First-principles data

Task: estimate the PBEsol result for Ag3SbO4 in #218.
Answer: unit cell volume (Z = 2) 238.8 Å³